Simulation summary

[GFN1-xTB (tight binding)] wurtzite boron phosphide (P6₃mc), (0001) biaxial strain, ε = +2%: lowest q = 0 optical phonon frequency ν_opt (minus sign if imaginary) = 190.6 cm-1
[DFT-PBEsol] ordered ZnSe₀.₅Te₀.₅ (P4̄m2), uniaxial [001] strain of +1%: lowest q = 0 optical phonon frequency ν_opt (minus sign if imaginary) = 59.79 cm-1, mean phonon thermal conductivity κ_ph at a temperature of 300 K = 12.29 W/m·K, phonon thermal conductivity perpendicular to the c-axis at 300 K = 12.41 W/m·K, c-axis phonon thermal conductivity κ_ph at T = 300 K = 12.04 W/m·K, lattice thermal conductivity (κ_xx + κ_yy + κ_zz)/3 at 300 K with one isotope per element = 12.75 W/m·K
[DFT-PBE] RbOH (Cmcm), +1% biaxial strain in the (001) plane: lowest q = 0 optical phonon frequency ν_opt (minus sign if imaginary) = -129.1 cm-1
[DFT-PBEsol] Na3As-type sodium phosphide, (0001) biaxial strain, ε = -2%: lowest q = 0 optical phonon frequency ν_opt (minus sign if imaginary) = 83.67 cm-1
[DFT (r2SCAN)] VNb₂CN₂ (P6̄m2): lowest q = 0 optical phonon frequency ν_opt (minus sign if imaginary) = 158.8 cm-1
[PET-MAD-S 1.6 (machine-learned potential)] ScGaP₂ (R3̄m): lowest q = 0 optical phonon frequency ν_opt (minus sign if imaginary) = 118.0 cm-1
[PET-OMat-S (machine-learned potential)] delta′-Ti2N (I41/amd): lowest q = 0 optical phonon frequency ν_opt (minus sign if imaginary) = 206.3 cm-1
[DFT (r2SCAN)] LaAg₃B₂ (P6/mmm): lowest q = 0 optical phonon frequency ν_opt (minus sign if imaginary) = 85.70 cm-1
[PET-OMAD-S (machine-learned potential)] RuTaAl2 (I4/mmm): lowest q = 0 optical phonon frequency ν_opt (minus sign if imaginary) = 114.9 cm-1
[PET-OMat-S (machine-learned potential)] CaCu₂Sb₂ (P3̄m1): lowest q = 0 optical phonon frequency ν_opt (minus sign if imaginary) = 37.26 cm-1
[DFT-PBEsol] half-Heusler ScNiBi (F-43m): lowest q = 0 optical phonon frequency ν_opt (minus sign if imaginary) = 180.7 cm-1, mean phonon thermal conductivity κ_ph at a temperature of 300 K = 11.35 W/m·K, lattice thermal conductivity (κ_xx + κ_yy + κ_zz)/3 at 300 K with one isotope per element = 11.46 W/m·K
[DFT-PBEsol] Pb₃SnSTe₃ (P4/mmm): lowest q = 0 optical phonon frequency ν_opt (minus sign if imaginary) = -71.73 cm-1